Calculated properties

TiC(100)/LaP(100) interface, coincidence cell 2
functional: r2SCAN+rVV10
minimum interfacial distance: 2.68 Å
interface dipole: 0.815 eV

Co₂FeAl(110)/cubic GaN(110) interface
functional: r2SCAN+rVV10
minimum interfacial distance: 1.95 Å
interface dipole: 0.26 eV

ZrSi₂(021)/Mg₃BN₃(101̄0) interface
functional: r2SCAN+rVV10
minimum interfacial distance: 1.73 Å
interface dipole: 1.15 eV

SiC(100) [F4̄3m]/Si(100) interface, coincidence cell 2
functional: r2SCAN+rVV10
minimum interfacial distance: 1.84 Å

Sn(101)/Sc₂Si₂O₇(110) interface
functional: r2SCAN+rVV10
minimum interfacial distance: 2.34 Å
interface dipole: -0.0482 eV

Pm-3m CoGa(110) on F-43m BP(110)
functional: r2SCAN+rVV10
minimum interfacial distance: 2.13 Å
interface dipole: -0.239 eV

I41md NbAs(001) on R3c LiTaO3(11-20)
functional: r2SCAN+rVV10
minimum interfacial distance: 2.14 Å

RuO₂(100)/CaTiO₃(100) interface, coincidence cell 2
functional: r2SCAN+rVV10
minimum interfacial distance: 1.90 Å
interface dipole: 0.939 eV